Simulation summary

r2SCAN+rVV10 with HSE06 band edges gives the V_H defect in Na₂CaP₂S₆·8H₂O (space group C2/c) (Wyckoff position 8f (0.14, 0.5, 0.8), chemical potentials set by the host's decomposition products) a formation energy for E_F in the middle of the band gap of 1.54 eV.

DFT (r2SCAN) gives YPt₂B (space group P6₂22) a cell volume per atom of 16.3 Å^3/atom.

r2SCAN+D3(BJ) predicts that an atomically thin sheet of ordered MoS₀.₅Se₁.₅ (space group Pmc2₁) (1 ML) has an energy of cleavage of 0.45 J/m^2.

r2SCAN with HSE06 band edges predicts that Sm on Bi's site in kyawthuite (BiSbO4) (space group C2/c) (in the growth that favours it most) (remark: further charges may be stable) has a formation energy for E_F in the middle of the band gap of 0.51 eV.

DFT (r2SCAN) gives CePdGeH (space group P4/nmm) a Ge quadrupolar coupling magnitude of 21.9 MHz, a highest zero-field quadrupole resonance frequency of the Ge nuclei of 3.65 MHz, an EFG tensor eigenvalue V_zz for H of -0.11 ×10²¹ V/m², a hydrogen electric field gradient (EFG) asymmetry parameter of 0.18, a H quadrupolar coupling magnitude of 0.0075 MHz and a highest zero-field quadrupole resonance frequency of the H nuclei of 0.006 MHz.

r2SCAN+rVV10 predicts that La₁₀Re₂Br₁₅ (space group P1̄) has an average Bader charge of La of 1.55 e, an average Bader charge of Re of -2.18 e and an average Bader charge of Br of -0.74 e.

hybrid DFT (HSE06) gives Ba₂YMoO₆ (space group P2₁/c) a size of the largest magnetic moment inside any molybdenum atomic sphere of 0.51 μB.

DFT (r2SCAN) predicts that Cs₂RbGdF₆ (space group P2₁/c) has an average Bader charge of Cs of 0.92 e, an average Bader charge of Rb of 0.90 e, an average Bader charge of Gd of 2.30 e and an average Bader charge of F of -0.84 e.

BLYP gives LiO (space group P4₂/mnm) (uniaxial strain ε = -1.6% along [100]) an elastic strain energy of 0.176 meV atom⁻¹ and a σ_uniaxial (tensile > 0) of -0.229 GPa.

DFT (PBEsol) gives Pb₂CdSnSe₄ (space group R3m) (uniaxial strain ε = -0.8% along [0001]) a min. optical phonon freq. at Γ (imag. as negative) of 44.63 cm^-1.

WC gives PtNi₂ (space group P3̄m1) (with the lattice vectors of CoNi₂) a magnetic moment per atom of 0.49 μB/atom.

DFT (r2SCAN) gives BaCaPdO₃ (space group C2/m) a formation enthalpy of -2.25 eV atom⁻¹.